Computed values

crystal  symmetry  case  expt.  method  result
chalcopyrite ZnSnAs2  I-42d  temperature: 300  thermal conductivity = 15 W/(m K) (chalcopyrite, 300 K)  Boltzmann equation in r²SCAN  κ_l,avg (300 K, phonon BTE, r2SCAN) 17.33 W/m·K; worst-direction phonon thermal conductivity k_ph at 300 K (Boltzmann transport, r2SCAN) 16.96 W/m·K; r2SCAN Boltzmann-transport lattice thermal conductivity anisotropy (highest/lowest direction) at 300 K 1.06; mean phonon Γ/ω at 300 K (r2SCAN BTE) 1.10 %; fractional contribution of intermode tunnelling to κ_ph at T = 300 K from the phonon Boltzmann equation in r2SCAN 1.30 %
PaNb3O6  R-3  temperature: 300, grain: 50  -  Boltzmann equation in r²SCAN  κ_l,avg (300 K, phonon BTE, r2SCAN) 8.17 W/m·K; worst-direction phonon thermal conductivity k_ph at 300 K (Boltzmann transport, r2SCAN) 7.78 W/m·K; r2SCAN Boltzmann-transport lattice thermal conductivity anisotropy (highest/lowest direction) at 300 K 1.15; mean phonon Γ/ω at 300 K (r2SCAN BTE) 1.03 %; fractional contribution of intermode tunnelling to κ_ph at T = 300 K from the phonon Boltzmann equation in r2SCAN 2.10 %; κ_l,avg at T = 300 K and grain size d = 50 nm from r²SCAN Boltzmann transport calculations 3.08 W/m·K